Simulation summary

* orthorhombic intermetallic SrPtCuAl5 (Imm2): r2SCAN 400–700 nm absorption cross section per volume of a sphere in water in the small-particle limit 12 μm²/μm³, 700–1350 nm absorption cross section per volume of a sphere in water in the small-particle limit 5.5 μm²/μm³
* hexagonal calcium palladium zinc phosphide (Ca2PdZn2P3) (P63/mmc): r2SCAN 400–700 nm absorption cross section per volume of a sphere in water in the small-particle limit 6.6 μm²/μm³, 700–1350 nm absorption cross section per volume of a sphere in water in the small-particle limit 8.7 μm²/μm³
* BaMg2ZnGe (I4mm): r2SCAN 400–700 nm absorption cross section per volume of a sphere in water in the small-particle limit 18 μm²/μm³, 700–1350 nm absorption cross section per volume of a sphere in water in the small-particle limit 4.9 μm²/μm³
* tetragonal strontium bismuth phosphide (Sr4BiP2) (I-42d): r²SCAN+rVV10 400–700 nm absorption cross section per volume of a sphere in water in the small-particle limit 5.2 μm²/μm³, 700–1350 nm absorption cross section per volume of a sphere in water in the small-particle limit 12 μm²/μm³
* tetragonal molybdenum aluminum silicide (Mo2AlSi3) (P4mm): r2SCAN 400–700 nm absorption cross section per volume of a sphere in water in the small-particle limit 5.2 μm²/μm³, 700–1350 nm absorption cross section per volume of a sphere in water in the small-particle limit 4.8 μm²/μm³
* Hf3Fe2Zn3 (P-62m): r2SCAN 400–700 nm absorption cross section per volume of a sphere in water in the small-particle limit 15 μm²/μm³, 700–1350 nm absorption cross section per volume of a sphere in water in the small-particle limit 4.2 μm²/μm³
* tetragonal intermetallic Ba3Sn4Bi (I4/mcm): r2SCAN 400–700 nm absorption cross section per volume of a sphere in water in the small-particle limit 16 μm²/μm³, 700–1350 nm absorption cross section per volume of a sphere in water in the small-particle limit 5.4 μm²/μm³
* tetragonal chromium nickel silicide (CrNi9Si2) (P4/mmm): r2SCAN 400–700 nm absorption cross section per volume of a sphere in water in the small-particle limit 13 μm²/μm³, 700–1350 nm absorption cross section per volume of a sphere in water in the small-particle limit 2.8 μm²/μm³
* monoclinic PtGeSe (P21/c): r2SCAN 400–700 nm absorption cross section per volume of a sphere in water in the small-particle limit 6.8 μm²/μm³, 700–1350 nm absorption cross section per volume of a sphere in water in the small-particle limit 1.3 μm²/μm³
* tetragonal intermetallic Ir2Zn2Ga (P4/mbm): r2SCAN 400–700 nm absorption cross section per volume of a sphere in water in the small-particle limit 17 μm²/μm³, 700–1350 nm absorption cross section per volume of a sphere in water in the small-particle limit 2.8 μm²/μm³
* orthorhombic Ti2CBi (Pmmn): r²SCAN+rVV10 400–700 nm absorption cross section per volume of a sphere in water in the small-particle limit 12 μm²/μm³, 700–1350 nm absorption cross section per volume of a sphere in water in the small-particle limit 5.3 μm²/μm³
* Ca8Au3As2 (Cmmm): r2SCAN 400–700 nm absorption cross section per volume of a sphere in water in the small-particle limit 22 μm²/μm³, 700–1350 nm absorption cross section per volume of a sphere in water in the small-particle limit 11 μm²/μm³
* orthorhombic intermetallic Y3Zn2Ga7 (Cmmm): r2SCAN 400–700 nm absorption cross section per volume of a sphere in water in the small-particle limit 12 μm²/μm³, 700–1350 nm absorption cross section per volume of a sphere in water in the small-particle limit 5.3 μm²/μm³
* tetragonal intermetallic Nb2NiPd (P4/mmm): r2SCAN 400–700 nm absorption cross section per volume of a sphere in water in the small-particle limit 14 μm²/μm³, 700–1350 nm absorption cross section per volume of a sphere in water in the small-particle limit 3.4 μm²/μm³
* trigonal calcium magnesium copper germanide (CaMgCu2Ge2) (P-3m1): r2SCAN 400–700 nm absorption cross section per volume of a sphere in water in the small-particle limit 16 μm²/μm³, 700–1350 nm absorption cross section per volume of a sphere in water in the small-particle limit 8.9 μm²/μm³
* Ca5MgIn6 (Immm): r2SCAN 400–700 nm absorption cross section per volume of a sphere in water in the small-particle limit 22 μm²/μm³, 700–1350 nm absorption cross section per volume of a sphere in water in the small-particle limit 4.3 μm²/μm³
* tetragonal yttrium platinum tin phosphide (YPt7Sn2P2) (I4/mmm): r2SCAN 400–700 nm absorption cross section per volume of a sphere in water in the small-particle limit 13 μm²/μm³, 700–1350 nm absorption cross section per volume of a sphere in water in the small-particle limit 5.8 μm²/μm³
* monoclinic intermetallic CaMg11Ag (C2/m): r2SCAN 400–700 nm absorption cross section per volume of a sphere in water in the small-particle limit 9.6 μm²/μm³, 700–1350 nm absorption cross section per volume of a sphere in water in the small-particle limit 2.4 μm²/μm³
* Ge3Se2S (C2/m): r2SCAN 400–700 nm absorption cross section per volume of a sphere in water in the small-particle limit 6.7 μm²/μm³, 700–1350 nm absorption cross section per volume of a sphere in water in the small-particle limit 1.5 μm²/μm³
* orthorhombic copper gallium germanide (Cu4GaGe) (Imma): r2SCAN 400–700 nm absorption cross section per volume of a sphere in water in the small-particle limit 14 μm²/μm³, 700–1350 nm absorption cross section per volume of a sphere in water in the small-particle limit 2.8 μm²/μm³
* monoclinic intermetallic Cu3Ag (C2/c): r2SCAN 400–700 nm absorption cross section per volume of a sphere in water in the small-particle limit 31 μm²/μm³, 700–1350 nm absorption cross section per volume of a sphere in water in the small-particle limit 0.83 μm²/μm³
* tetragonal strontium germanide (SrGe3) (I4/mmm): r2SCAN 400–700 nm absorption cross section per volume of a sphere in water in the small-particle limit 14 μm²/μm³, 700–1350 nm absorption cross section per volume of a sphere in water in the small-particle limit 3.3 μm²/μm³
* orthorhombic intermetallic TbNiGa2 (Cmcm): r2SCAN 400–700 nm absorption cross section per volume of a sphere in water in the small-particle limit 17 μm²/μm³, 700–1350 nm absorption cross section per volume of a sphere in water in the small-particle limit 4.8 μm²/μm³
* rhombohedral intermetallic LaPdPtIn (R3m): r2SCAN 400–700 nm absorption cross section per volume of a sphere in water in the small-particle limit 21 μm²/μm³, 700–1350 nm absorption cross section per volume of a sphere in water in the small-particle limit 6.3 μm²/μm³